Calculated properties

## Si<sub>3</sub>C<sub>2</sub> (Cm), +0.8% isotropic strain within the (001) plane
DFT-PBEsol results
lowest zone-center optical phonon frequency (negative if imaginary): 154.2 cm^-1

## alpha-VIr (Cmmm), -1.5% uniaxial strain along [100], other dimensions held
HSEsol results
lowest zone-center optical phonon frequency (negative if imaginary): 135.3 cm^-1

## Cu<sub>2</sub>HgSnSe<sub>3</sub>Te (Cm), -1.5% isotropic strain within the (010) plane
PET-OMAD-S (machine-learned potential) results
lowest zone-center optical phonon frequency (negative if imaginary): 29.80 cm^-1

## LiNbO3-type ZnGeO<sub>3</sub>, +2% strain along [11-20], no Poisson relaxation
DFT-PBEsol results
lowest zone-center optical phonon frequency (negative if imaginary): 119.5 cm^-1
mean clamped-ion dielectric constant: 4.985
mean long-wavelength refractive index: 2.233

## In<sub>3</sub>AlTe<sub>6</sub> (R3)
MACE-MPA-0 (machine-learned potential) results
lowest zone-center optical phonon frequency (negative if imaginary): 19.98 cm^-1

## BaScGeF (P4/nmm)
DFT-r2SCAN results
lowest zone-center optical phonon frequency (negative if imaginary): 52.34 cm^-1

## BiI₆InRb₂ (R3, #146), at 3 GPa
DFT-r2SCAN results
lowest zone-center optical phonon frequency (negative if imaginary): 11.19 cm^-1

## Sc6NiRu2Ir3 (C2/m), +1% uniaxial strain along [010]
DFT-PBEsol results
lowest zone-center optical phonon frequency (negative if imaginary): 101.6 cm^-1

## BiGaO<sub>3</sub> (R-3)
r2SCAN+D3(BJ) results
lowest zone-center optical phonon frequency (negative if imaginary): 104.6 cm^-1

## AlNO<sub>4</sub> (I-4)
DFT-PBEsol results
lowest zone-center optical phonon frequency (negative if imaginary): 177.4 cm^-1
lattice thermal conductivity (κ<sub>xx</sub> + κ<sub>yy</sub> + κ<sub>zz</sub>)/3 at 300 K: 7.595 W/m·K
κ<sub>ph</sub>(300 K) perpendicular to the c axis: 8.526 W/m·K
c-axis phonon thermal conductivity κ<sub>ph</sub> at T = 300 K: 5.732 W/m·K
orientation-averaged phonon thermal conductivity at 300 K for isotopically pure material: 7.600 W/m·K

## PbSi<sub>3</sub>CGe<sub>3</sub> (Amm2), constrained to the SnSi<sub>3</sub>CGe<sub>3</sub> lattice
DFT-PBEsol results
lowest zone-center optical phonon frequency (negative if imaginary): 32.65 cm^-1

## VSnS<sub>2</sub>Se<sub>2</sub> (P-3m1)
r2SCAN+D3(BJ) results
lowest zone-center optical phonon frequency (negative if imaginary): 27.28 cm^-1

## Ta<sub>2</sub>ZnAl (Amm2), +1% isotropic strain within the (001) plane
DFT-r2SCAN results
lowest zone-center optical phonon frequency (negative if imaginary): 75.97 cm^-1

## trigonal BaSi2 (P-3m1), +2.4% uniaxial strain along [0001]
DFT-PBEsol results
lowest zone-center optical phonon frequency (negative if imaginary): 138.2 cm^-1

## NiZrO<sub>3</sub> (R-3), +1.5% isotropic strain within the (10-10) plane
DFT-r2SCAN results
lowest zone-center optical phonon frequency (negative if imaginary): 163.6 cm^-1

## InAl<sub>4</sub>N<sub>5</sub> (Imm2), -1% isotropic strain within the (001) plane
DFT-PBEsol results
lowest zone-center optical phonon frequency (negative if imaginary): 117.6 cm^-1
lattice thermal conductivity (κ<sub>xx</sub> + κ<sub>yy</sub> + κ<sub>zz</sub>)/3 at 300 K: 80.03 W/m·K
orientation-averaged phonon thermal conductivity at 300 K for isotopically pure material: 80.33 W/m·K

## NiAs-type IrSn
PET-OMat-S (machine-learned potential) results
lowest zone-center optical phonon frequency (negative if imaginary): 96.55 cm^-1

## BeZnSi2As4 (I-42m)
DFT-PBEsol results
lowest zone-center optical phonon frequency (negative if imaginary): 89.54 cm^-1
lattice thermal conductivity (κ<sub>xx</sub> + κ<sub>yy</sub> + κ<sub>zz</sub>)/3 at 300 K: 35.55 W/m·K
κ<sub>ph</sub>(300 K) perpendicular to the c axis: 37.35 W/m·K
c-axis phonon thermal conductivity κ<sub>ph</sub> at T = 300 K: 31.96 W/m·K
orientation-averaged phonon thermal conductivity at 300 K for isotopically pure material: 37.28 W/m·K

## Sn<sub>2</sub>OH<sub>2</sub> (C2/m), constrained to the Sn<sub>2</sub>OF<sub>2</sub> lattice
r2SCAN+rVV10 results
lowest zone-center optical phonon frequency (negative if imaginary): 40.63 cm^-1

## NaAgLiSb (P6<sub>3</sub>mc), +1% isotropic strain within the (0001) plane
DFT-r2SCAN results
remark: doubtful
lowest zone-center optical phonon frequency (negative if imaginary): 24.71 cm^-1

## delta-Al<sub>3</sub>Ni<sub>2</sub>, -3% strain along [11-20], no Poisson relaxation
MEAM (force field) results
lowest zone-center optical phonon frequency (negative if imaginary): 208.2 cm^-1

## Zn5SeTe4 (I-4m2)
Stillinger-Weber (force field) results
lowest zone-center optical phonon frequency (negative if imaginary): 46.89 cm^-1

## Co<sub>4</sub>Pd (Immm)
PET-OMat-S (machine-learned potential) results
lowest zone-center optical phonon frequency (negative if imaginary): 100.3 cm^-1

## Pb<sub>2</sub>GeSi<sub>7</sub> (Imm2)
PET-OMat-S (machine-learned potential) results
lowest zone-center optical phonon frequency (negative if imaginary): 36.65 cm^-1
lattice thermal conductivity (κ<sub>xx</sub> + κ<sub>yy</sub> + κ<sub>zz</sub>)/3 at 300 K: 14.42 W/m·K
orientation-averaged phonon thermal conductivity at 300 K for isotopically pure material: 14.88 W/m·K

## Ga<sub>2</sub>AsSb (P3m1), external pressure of 4 GPa
GAM results
lowest zone-center optical phonon frequency (negative if imaginary): 34.58 cm^-1

## WGe<sub>2</sub> (I4/mmm), +1.5% strain along [100], no Poisson relaxation
BEEF-vdW results
lowest zone-center optical phonon frequency (negative if imaginary): 158.3 cm^-1

## InGaPAs (P3m1), +0.8% isotropic strain within the (10-10) plane
DFT-r2SCAN results
lowest zone-center optical phonon frequency (negative if imaginary): 35.24 cm^-1

## PbBr2 (Fm-3m)
revPBE0 results
lowest zone-center optical phonon frequency (negative if imaginary): 32.00 cm^-1

## MgLiCuSnS4 (I-4)
SevenNet-l3i5 (machine-learned potential) results
lowest zone-center optical phonon frequency (negative if imaginary): 78.48 cm^-1

## Pd7Cu (Fm-3m)
PET-OMat-S (machine-learned potential) results
lowest zone-center optical phonon frequency (negative if imaginary): 81.00 cm^-1

## cubic intermetallic RbK₂Bi (Fm-3m)
DFT-PBEsol results
lowest zone-center optical phonon frequency (negative if imaginary): 46.03 cm^-1

## In<sub>3</sub>GaAs<sub>3</sub>Sb (Pm)
DFT-r2SCAN results
lowest zone-center optical phonon frequency (negative if imaginary): 36.12 cm^-1